{"formula": "TiV47Ga15BC16", "sg": "P1", "xc": "DFT (r2SCAN)", "cell volume (Z = 1) [Å³]": 952.0}
{"formula": "ordered Mg0.5Hg0.5O", "sg": "C2/c", "xc": "DFT (r2SCAN)", "unit cell volume (16 atoms) [Å³]": 208.5}
{"formula": "CsRb2Ag3As2", "sg": "R-3m", "xc": "DFT (LDA)", "volume of the unit cell (hexagonal axes, 24 atoms) [Å³]": 669.7}
{"formula": "C10H8FNO2S", "sg": "P-1", "xc": "r²SCAN+D3(BJ)", "volume of the conventional unit cell (46 atoms) [Å³]": 467.8, "volume per atom [Å³]": 10.17}
{"formula": "ZrSnTe4", "sg": "Cmc21", "xc": "vdW-DF3-opt2", "unit cell volume [Å³]": 752.2, "number of formula units Z": 4}
{"formula": "LiCu2TaSe4", "sg": "P-42m", "xc": "DFT-PBEsol", "unit cell volume (8 atoms) [Å³]": 193.9}
{"formula": "NaCl-type GaSb", "xc": "DFT-PBE", "unit cell volume [Å³]": 194.9, "number of atoms in the cell": 8, "volume per atom [Å³]": 24.37}
{"formula": "RuNi2Cu", "sg": "P4/mmm", "xc": "DFT (r2SCAN)", "unit cell volume [Å³]": 46.12, "number of atoms in the cell": 4, "volume per atom [Å³]": 11.53}
{"formula": "GaZrO4", "sg": "P-1", "xc": "DFT (r2SCAN)", "volume of the unit cell [Å³]": 416.5, "number of formula units Z": 6, "volume per atom [Å³]": 11.57}
{"formula": "RbHS", "sg": "I4/m", "xc": "DFT (LDA)", "cell volume V (Z = 8) [Å³]": 482.5, "volume per atom [Å³]": 20.11}
{"formula": "Rb2CdHgF6", "sg": "Fm-3m", "xc": "SevenNet-0 (machine-learned potential)", "unit cell volume [Å³]": 763.6, "number of atoms in the cell": 40}
{"formula": "TiV2WN4", "sg": "P3m1", "xc": "DFT-PBEsol", "cell volume V (Z = 1) [Å³]": 72.62}
{"formula": "CsCu3S2", "sg": "P-3m1", "xc": "DFT-PBE", "unit cell volume (Z = 1) [Å³]": 172.6}
{"formula": "Pd8Te", "sg": "I4/mmm", "xc": "DFT-PBEsol", "unit cell volume (18 atoms) [Å³]": 273.2, "volume per atom [Å³]": 15.18}
{"formula": "Li2Ga2S3Se", "sg": "C2", "xc": "PET-OMAD-S (machine-learned potential)", "unit-cell volume [Å³]": 327.3, "number of atoms in the cell": 16}
{"formula": "Ti5Pd", "sg": "P4/mmm", "xc": "DFT-PBEsol", "cell volume [Å³]": 96.98, "number of formula units Z": 1, "volume per atom [Å³]": 16.16}